DFT results

TPSSh predicts that NaTlS2 (P-6m2) has a unit cell volume of 111.0 Å³ and a number of atoms in the cell of 4.
r2SCAN predicts that MgSbAlTe4 (I-4) has a unit cell volume (Z = 2) of 496.4 Å³ and a volume per atom of 35.46 Å³.